1. L-Mg2NF: DFT (r2SCAN) mean atoms-in-molecules (AIM) charge on Mg 1.71 e, mean atoms-in-molecules (AIM) charge on N -2.44 e, mean atoms-in-molecules (AIM) charge on F -0.99 e
2. Au8Ge2Bi (C2/m): DFT (r2SCAN) mean atoms-in-molecules (AIM) charge on Au -0.24 e, mean atoms-in-molecules (AIM) charge on Ge 0.62 e, mean atoms-in-molecules (AIM) charge on Bi 0.69 e
3. Hf5Sb3 (Pnma): DFT (r2SCAN) mean atoms-in-molecules (AIM) charge on Hf 1.03 e, mean atoms-in-molecules (AIM) charge on Sb -1.71 e
4. Ba2SbAs2 (P4/mbm): r2SCAN+rVV10 mean atoms-in-molecules (AIM) charge on Ba 1.27 e, mean atoms-in-molecules (AIM) charge on Sb -0.67 e, mean atoms-in-molecules (AIM) charge on As -0.93 e
5. Os3Ba2RbO12 (R-3m): DFT (r2SCAN) mean atoms-in-molecules (AIM) charge on Rb 0.87 e, mean atoms-in-molecules (AIM) charge on Ba 1.68 e, mean atoms-in-molecules (AIM) charge on Os 2.63 e, mean atoms-in-molecules (AIM) charge on O -1.01 e
6. Ho-123 (Cu3HoBa2O7): DFT (r2SCAN) mean atoms-in-molecules (AIM) charge on Ba 1.55 e, mean atoms-in-molecules (AIM) charge on Ho 2.21 e, mean atoms-in-molecules (AIM) charge on Cu 1.12 e, mean atoms-in-molecules (AIM) charge on O -1.24 e
7. CuCs2Cl2F4 (I4/mmm): DFT (r2SCAN) mean atoms-in-molecules (AIM) charge on Cs 0.91 e, mean atoms-in-molecules (AIM) charge on Cu 1.35 e, mean atoms-in-molecules (AIM) charge on Cl -0.08 e, mean atoms-in-molecules (AIM) charge on F -0.75 e
8. V4MgS8 (P-1): DFT (r2SCAN) mean atoms-in-molecules (AIM) charge on Mg 1.70 e, mean atoms-in-molecules (AIM) charge on V 1.55 e, mean atoms-in-molecules (AIM) charge on S -0.99 e